Calculated properties

Task: estimate the PBEsol result for MgBe2Zn2S5 [R3m] (-3% biaxial strain in the (10-10) plane, other dimensions held).
Answer: hole effective mass mh* harmonically averaged over directions 0.515 m₀, total energy per atom referenced to zero strain 21.12 meV/atom and average of the two in-plane principal stresses (tension taken as positive) -6.532 GPa

Q: What does r²SCAN+rVV10 give for C16H10O6 [P21/c, monoclinic]?
A: The effective hole mass along a direction tilted 6° from the c axis is 6.3 m₀, the hole eff. mass (b direction) is 9.1 m₀ and the mh at 6° to the (100) plane normal is 17 m₀.

Task: estimate the r2SCAN result for CuAu-ordered Ga2AsP [P-4m2].
Answer: explicit (electron-phonon) part of the temperature derivative of the energy gap at 300 K -0.36 meV/K, fixed-lattice el-ph contribution to ΔEg(ZPR) -58 meV and vibrational correction to the static bandgap at 300 K without lattice expansion -133 meV

Q: What does r2SCAN give for V2FeNi9 [P4/mmm, tetragonal]?
A: The Fermi-level DOS projected onto V 3d orbitals (per eV per V atom) is 1.70, the Fermi-level DOS projected onto Fe 3d orbitals (per eV per Fe atom) is 0.40 and the Fermi-level DOS projected onto Ni 3d orbitals (per eV per Ni atom) is 0.41.